First-principles data

Calculations on Pt4Ni3W2 (space group C2/m) with DFT (r2SCAN) yield a single-crystal elastic constant C46 of 13.5 GPa.
With DFT (r2SCAN), we obtain for SnNb4Ti (space group Cmmm) a single-crystal elastic constant C11 of 215 GPa, a single-crystal elastic constant C12 of 126 GPa, a single-crystal elastic constant C13 of 131 GPa, a single-crystal elastic constant C22 of 248 GPa, a single-crystal elastic constant C23 of 107 GPa and a single-crystal elastic constant C33 of 217 GPa.
With r2SCAN+rVV10, we obtain for La2CaBaTe4 (space group P2/m) a single-crystal elastic constant C46 of 19.2 GPa.
Calculations on MnMgBi2O6 (space group R3) with r2SCAN+U and HSE06 yield a single-crystal elastic constant C11 of 234 GPa, a single-crystal elastic constant C12 of 111 GPa, a single-crystal elastic constant C13 of 51.2 GPa, a single-crystal elastic constant C33 of 169 GPa, a single-crystal elastic constant C44 of 57.1 GPa and a single-crystal elastic constant C14 of 12.2 GPa.
Calculations on PtMnCl6 (space group C2) with r2SCAN+U+rVV10 yield a single-crystal elastic constant C44 of 4.5 GPa, a single-crystal elastic constant C55 of 7.0 GPa, a single-crystal elastic constant C66 of 14.6 GPa, a single-crystal elastic constant C15 of -0.1 GPa, a single-crystal elastic constant C25 of -0.3 GPa and a single-crystal elastic constant C35 of -0.8 GPa.
Calculations on Ag2GeP2 (space group I-42d) with DFT (r2SCAN) yield a single-crystal elastic constant C11 of 149 GPa, a single-crystal elastic constant C12 of 42.2 GPa, a single-crystal elastic constant C13 of 63.3 GPa, a single-crystal elastic constant C33 of 132 GPa, a single-crystal elastic constant C44 of 39.2 GPa and a single-crystal elastic constant C66 of 23.7 GPa.
With DFT (r2SCAN), we obtain for YAgZn11 (space group C2/m) a single-crystal elastic constant C44 of 75.8 GPa, a single-crystal elastic constant C55 of 55.2 GPa, a single-crystal elastic constant C66 of 52.6 GPa, a single-crystal elastic constant C15 of 2.6 GPa, a single-crystal elastic constant C25 of 1.0 GPa and a single-crystal elastic constant C35 of -0.4 GPa.
With DFT (r2SCAN), we obtain for double perovskite RuErSr2O6 a single-crystal elastic constant C11 of 243 GPa, a single-crystal elastic constant C12 of 132 GPa, a single-crystal elastic constant C13 of 97.2 GPa, a single-crystal elastic constant C22 of 244 GPa, a single-crystal elastic constant C23 of 81.1 GPa and a single-crystal elastic constant C33 of 291 GPa.
Calculations on AlGaCu2Se4 (space group I-42m) with DFT (r2SCAN) yield a single-crystal elastic constant C11 of 97.8 GPa, a single-crystal elastic constant C12 of 60.9 GPa, a single-crystal elastic constant C13 of 58.0 GPa, a single-crystal elastic constant C33 of 97.7 GPa, a single-crystal elastic constant C44 of 42.2 GPa and a single-crystal elastic constant C66 of 44.6 GPa.
Calculations on C6H20BGaO (space group P-1) with r2SCAN+rVV10 yield a single-crystal elastic constant C44 of 0.4 GPa, a single-crystal elastic constant C55 of 2.1 GPa, a single-crystal elastic constant C66 of 5.9 GPa, a single-crystal elastic constant C14 of -0.5 GPa, a single-crystal elastic constant C15 of -0.1 GPa and a single-crystal elastic constant C16 of -0.1 GPa.